SrB2Se6 (space group Cmc21) by r2SCAN+rVV10 => computed band gap of the nonpolar reference structure 1.68 eV